Computed values

Formula	Space group	Case	Method	Remark	Result
tetragonal GaGe6As	I-42m	(100) slab	r2SCAN	-	γ_surf 1.00 J/m²
MgBeSe2	I-42d	(110) surface, 8.0 Å film	PBEsol	-	calculated minimum direct energy gap 3.058 eV
Sr2ZnGa3Al4	P-4m2	-	r2SCAN	-	reflectivity at 450 nm 61 %; reflectivity at 550 nm 57 %; reflectivity at 633 nm 55 %; reflectivity at 650 nm 55 %
orthorhombic Pb2BaSe3	Immm	-	r2SCAN+rVV10	-	Vzz(Ba) -5.53 ×10²¹ V/m²; ηQ(Ba) 0.61; magnitude of CQ(Ba) 31.5 MHz; highest-frequency Ba NQR line 16.7 MHz; Vzz(Pb) 5.03 ×10²¹ V/m²; ηQ(Pb) 0.10
PdAu3	I4/mmm	-	r2SCAN	-	unscreened Drude plasma energy 7.14 eV; minimum unscreened plasma energy over polarizations 7.06 eV; LSPR quality factor −ε′/ε″ (λ = 633 nm) 0.43; solar absorptance αs (opaque) 33 %; visible transmittance T_vis at a film thickness of 10 nm 31 %; width of the hyperbolic frequency range 0.00 eV
beta-Si3N4	P63/m	B on Si's site next to Ti on Si's site	HSE06	-	M_tot (q = 0) 1 μ_B; M_tot (q = -1) 0 μ_B; M_tot (q = -2) 1 μ_B
CuAsSe	Pnma	-	r2SCAN+rVV10	-	formation energy -0.16 eV atom⁻¹
orthorhombic ZnSr2AsP	Cmc21	-	r2SCAN+rVV10	-	effective mass of electrons 0.23 m_0
omeiite (OsAs2)	Pnnm	(101) surface	r2SCAN+rVV10	-	E_vac − EF 5.03 eV
rhombohedral In2IrRhLa6	R-3	-	r2SCAN	-	reflectivity at 450 nm 49 %; reflectivity at 550 nm 55 %; reflectivity at 633 nm 57 %; reflectivity at 650 nm 57 %
Cd6S2Se3Te	P31m	neutral Cd vacancy (next to 2 S, 1 Se and 1 Te), 36-atom cell	DSH	-	calculated widest band gap in the vicinity of the Fermi level 1.136 eV; largest single-site spin moment (m_max) 0.551 μ_B
hexagonal CeCsTe2	P63/mmc	-	r2SCAN+rVV10	-	cohesive energy per atom 4.21 eV atom⁻¹; density ρ 5.22 g/cm^3; spin-orbit-corrected formation energy per atom -1.673 eV atom⁻¹
monoclinic OsTlBr6	C2/c	-	r2SCAN+rVV10	-	bulk modulus B0 14 GPa
trigonal MgCuCaF6	P-31c	-	r2SCAN	elastically unstable	C11 107 GPa; C12 92.0 GPa; C13 62.7 GPa; C33 92.9 GPa; C44 34.6 GPa; C15 28.9 GPa
MgGa2Se4	I-4	-	r2SCAN+U, scaled to measurement	-	Mn²⁺ emission energy (r2SCAN+U) 2.11 eV
tetragonal Cu4V5Si4	I4/m	-	r2SCAN	-	formation energy -0.36 eV atom⁻¹
Ta5VC6	C2/m	neutral C vacancy, site 8j at 0.25 0.33 0.75, C-rich	r2SCAN	-	defect formation energy without geometry optimisation 0.78 eV; net moment change 0.4 μ_B
cubic potassium hydride (KH)	Fm-3m	Nd on the K site	r2SCAN with HSE06 band edges	-	emission FWHM at room temperature for hole capture in charge state +1 0.63 eV
trigonal GaY2P3	P3m1	-	r2SCAN+rVV10	the magnetic order is undecided	maximum local magnetic moment 0.14 μ_B; spontaneous magnetization 0.00 T; absolute spin polarisation at the Fermi level 10 %
hexagonal Al3InTe4	P63mc	-	r2SCAN	-	formation energy -0.46 eV atom⁻¹
hexagonal SnCuZr	P63/mmc	-	r2SCAN	-	volume-normalized absorption cross section of a small nanosphere in water (400–700 nm) 13 μm²/μm³; volume-normalized absorption cross section of a small nanosphere in water (700–1350 nm) 5.0 μm²/μm³
monoclinic MgTe3O8	C2/c	-	HSE06	-	formation energy -1.22 eV atom⁻¹
tetragonal Zn2ErPr2Ca	P4/mmm	(001) slab	r2SCAN	-	γ_surf 0.60 J/m²
tetragonal InSrBa2O	P4/mmm	-	r2SCAN+rVV10	-	resistivity–mean free path product along the worst axis 54.7 ×10⁻¹⁶ Ω m²
RbNa2GaP2	Ibam	-	r2SCAN+rVV10	-	occupied P 3p band centre relative to the VBM -1.58 eV
R-3m Bi(01-12) on P312 SrGeTeO6(11-22)	-	-	r2SCAN+rVV10	-	minimum interfacial distance 2.19 Å; dipole potential step across the interface -1.03 eV
tetragonal SnTiMg2	P4/mmm	-	r2SCAN	-	Ti 3d partial density of states at the Fermi level per eV per Ti atom 0.67; Sn 5s partial density of states at the Fermi level per eV per Sn atom 0.007; Sn 5p partial density of states at the Fermi level per eV per Sn atom 0.25
monoclinic Pb4(CO3)Cl6·H2O	P21/m	Cl and O on each other's sites, charge: 0	r2SCAN+rVV10	-	formation energy of a close antisite pair 2.29 eV
Ca4Rh8P7	P21/m	-	r2SCAN	-	formation energy -1.11 eV atom⁻¹
trigonal SnZr3CN	P-3m1	-	r2SCAN	-	shear modulus 105 GPa; Young's modulus 261 GPa; Poisson's ratio ν 0.24; density ρ 7.28 g/cm^3; bulk modulus under hydrostatic loading 168 GPa; universal anisotropy index (5G_V/GR + KV/KR − 6) 0.02
orthorhombic Mo5V6Si	Immm	-	r2SCAN	-	avg. Bader vol. (V) 10.6 Å³; avg. Bader vol. (Mo) 17.6 Å³; avg. Bader vol. (Si) 17.5 Å³
tetragonal Pt2Pd6Fe	P42/mnm	-	r2SCAN	-	formation energy -0.14 eV atom⁻¹